DFT results

G0W0@HSE06 with spin-orbit coupling run on RuSbS (P21/c) finished: E_inv (G0W0, negative for inverted bands) = 1.74 eV, class margin from G₀W₀ quasiparticle energies = 1.74 eV